Task: estimate the r2SCAN meta-GGA result for Li3PdSr [I4mm].
Answer: mass per unit volume 3.03 g cm⁻³, energy relative to the most stable decomposition products 32 meV/atom, E_coh 2.35 eV atom⁻¹ and D(E_F) 0.39 per eV per atom

Q: What does r2SCAN with HSE06 band edges give for a vanadium atom occupying a Cu lattice site in CuOSeY [P4/nmm] (at the chemical potential limit most favorable to the defect)?
A: The formation energy (charge +1, Fermi level at VBM) is 1.94 eV, the formation energy (charge 0, Fermi level at VBM) is 3.39 eV, the formation energy (charge -1, Fermi level at VBM) is 5.27 eV and the formation energy (charge -2, Fermi level at VBM) is 7.63 eV.

Q: What does r2SCAN meta-GGA give for Ca6SeSTe4 [C2/m] (remark: doubtful)?
A: The electron band mass is 0.38 m₀.

Task: estimate the r2SCAN meta-GGA result for Sr3Ti3O8 [Pmma] (remark: the magnetic order is undecided).
Answer: net spin moment 0.0 μB per atom

Q: What does r2SCAN+rVV10 with HSE06 band edges give for a Sn vacancy in As4Mg2SiSn [I-4] (remark: further charges may be stable)?
A: The zero-phonon energy for electron capture at a centre of charge +1 is 1.26 eV, the reorganisation energy λ for electron capture by a centre of charge +1 is 0.56 eV, the ⟨ħω⟩ (e⁻ capture, initial q = +1) is 22 meV, the HR factor S, lower limit (e⁻ capture, charge state +1) is 25.4, the classical CC-diagram barrier to nonradiative electron trapping by a defect of charge +1 is 0.22 eV and the emission peak energy for radiative electron capture in charge state +1 is 0.70 eV.

Q: What does r2SCAN-L give for the neutral Sn self-interstitial in N2Sc3Sn [P6_3/mmc] (36-atom supercell)?
A: The average DOS within approximately ±0.4 eV of the Fermi level is 0.281 states/eV per atom.

Q: What does DFT (PBEsol) give for FeZn6 [Fm-3m] (+1% biaxial strain in the (111) plane)?
A: The average DOS within approximately ±0.2 eV of the Fermi level is 0.303 states/eV per atom, the spin polarisation near the Fermi level is 28.02 %, the spin-orbit-induced magnetic anisotropy energy (positive for an easy axis) is 0.001 meV/atom, the MAE density (easy axis if positive) is 0.012 MJ/m³, the orbital part of the moment on the most strongly magnetic element is 0.033 Bohr magnetons and the elastic strain energy is 1.674 meV/atom.

Task: estimate the r2SCAN meta-GGA result for In3Mg3Pd2Ru [P-62m].
Answer: reflectance at 450 nm 58 %, reflectance at 550 nm 57 %, reflectance at 633 nm 61 % and reflectance at 650 nm 63 %

Q: What does r2SCAN with HSE06 band edges give for a La atom occupying a Ba lattice site in Al10B12Ba8O41 [P-1] (2i Wyckoff site with reduced coordinates (0.3, 0.93, 0.85)) (remark: further charges may be stable)?
A: The no. of unpaired electrons for defect charge +1 is 0.00 and the no. of unpaired electrons for defect charge 0 is 1.

Q: What does r2SCAN+rVV10 give for amorphous Ge23Sb18Se59 (remark: a learned potential made the glass; this method failed its lab check; its conductivities tend to be low)?
A: The k_AF (T = 300 K) is 0.159 W/m·K and the thermal diffusivity (300 K) is 0.118 mm²/s.

Task: estimate the r2SCAN meta-GGA result for HInTi3 [Pm-3m].
Answer: density of states at the Fermi level 0.86 per eV per atom

Task: estimate the r2SCAN+rVV10 result for InHfS2 [P3m1].
Answer: electric field gradient (EFG) V_zz at indium nuclei 11.5 ×10²¹ V/m², (V_xx − V_yy)/V_zz at the In site 0.00, absolute value of eQV_zz/h at the indium nucleus 215 MHz, max. NQR freq. (In) 35.9 MHz, electric field gradient (EFG) V_zz at hafnium nuclei -6.11 ×10²¹ V/m² and (V_xx − V_yy)/V_zz at the Hf site 0.00

Task: estimate the r2SCAN+rVV10 result for AgBr3ClCs2 [Amm2].
Answer: E(VB) − E(VB−1) in the spin channel of the valence-band maximum 0.76 eV

Task: estimate the rVV10 result for A15 Cr3Ga.
Answer: m_spin(Cr) 0.00 Bohr magnetons

Q: What does HSE06+SOC give for electrons in Bi2Ge3Te6 [R-3m]?
A: The Seebeck coefficient (1e+20 cm⁻³ doping, 600 K) is -88 μV K⁻¹.

Q: What does r2SCAN+rVV10 give for Br8CdRb3Tl3 [R-3m]?
A: The electric field gradient (EFG) V_zz at cadmium nuclei is -0.27 ×10²¹ V/m² and the (V_xx − V_yy)/V_zz at the Cd site is 0.00.

Q: What does r2SCAN meta-GGA give for YZnAsO [P4/nmm]?
A: The single-axis rms displacement u_rms (Y, 298 K) is 0.079 Å, the single-axis rms displacement u_rms (Zn, 298 K) is 0.108 Å, the single-axis rms displacement u_rms (As, 298 K) is 0.095 Å and the single-axis rms displacement u_rms (O, 298 K) is 0.082 Å.

Task: estimate the r2SCAN+rVV10 result for RbSrNbSe4 [P21/m].
Answer: electron band mass 1.30 m₀

Q: What does HSE06 hybrid DFT give for a Ca atom occupying an Al site in amorphous O0.625Al0.25Hf0.125 (site average) (remark: this method missed its lab check; a learned potential made the glass)?
A: The vertical trap level above the valence band edge for q = 0 → -1 is 2.76 eV and the energy separation from the vertical 0 → -1 level up to the conduction band edge is 2.97 eV.

Q: What does r2SCAN meta-GGA give for CaIr8Y3 [R3m]?
A: The computed band gap is 0.0 eV.

Task: estimate the r2SCAN+DMFT at 600 K with a fixed double counting, paramagnetic result for AlMg3Mo6N12Ni [P312] (double counting: fixed, bands: r2scan, kelvin: 600).
Answer: DMFT gap in the paramagnetic phase 0.0 eV, DMFT long-time local moment along one axis in the paramagnetic state, maximum over sites 1.47 Bohr magnetons and largest instantaneous local magnetic moment along one axis from DMFT 1.63 Bohr magnetons

Task: estimate the r2SCAN meta-GGA result for FGeLaN2 [Cmcm].
Answer: formation energy per atom -1.3 eV atom⁻¹

Task: estimate the r2SCAN+rVV10 result for AuCa8Sb5 [I-4].
Answer: electron band mass 1.50 m₀

Task: estimate the r2SCAN meta-GGA result for MnPt4Sb3Sr2 [P-4m2].
Answer: total DOS at the Fermi energy calculated with SOC 0.43 per eV per atom

Q: What does r2SCAN with HSE06 band edges give for a Cu atom occupying a Be lattice site in B3 beryllium selenide (remark: further charges may be stable)?
A: The emission bandwidth at room temperature for electron capture by a center of charge 0 is 0.30 eV.

Task: estimate the r2SCAN+SOC result for BaPtSn3 [I4mm].
Answer: formation energy per atom -0.7 eV atom⁻¹

Q: What does r2SCAN meta-GGA give for Hf2Ir3Y [P4/mmm]?
A: The single-crystal elastic constant C11 is 185 GPa, the single-crystal elastic constant C12 is 173 GPa, the single-crystal elastic constant C13 is 154 GPa, the single-crystal elastic constant C33 is 270 GPa, the single-crystal elastic constant C44 is 55.2 GPa and the single-crystal elastic constant C66 is 71.7 GPa.

Q: What does r2SCAN meta-GGA give for Ag3BaCa [Cmcm]?
A: The bulk modulus K is 37 GPa.

Task: estimate the r2SCAN meta-GGA result for novgorodovaite (Ca2(C2O4)Cl2·2H2O).
Answer: elastic shear modulus 27.1 GPa, Young's modulus 68.5 GPa, negative ratio of transverse to axial strain 0.26, mass per unit volume 2.43 g cm⁻³, B 43.7 GPa and universal anisotropy index A^U 1.2

Task: estimate the r2SCAN meta-GGA result for AlPt4Sc2Sn [Amm2].
Answer: ω_p 3.32 eV, root-mean-square Fermi velocity 4.81 ×10⁵ m/s, product of resistivity and mean free path 23.9 ×10⁻¹⁶ Ω m², smallest intraband plasma frequency 2.48 eV, ħω_p (max) 4.55 eV and resistivity–mean free path product along the best axis 13.8 ×10⁻¹⁶ Ω m²

Q: What does r2SCAN+U give for a chemically disordered alloy of FeInO3 [R-3c]?
A: The mean magnitude of m_s(Fe) inside atomic spheres is 3.94 Bohr magnetons and the mean magnitude of m_s(O) inside atomic spheres is 0.08 Bohr magnetons.

Q: What does r2SCAN meta-GGA give for BCoMo [Pnma]?
A: The a-axis resistivity at room temperature is 51 μΩ·cm, the b-axis resistivity at room temperature is 30 μΩ·cm and the c-axis resistivity at room temperature is 49 μΩ·cm.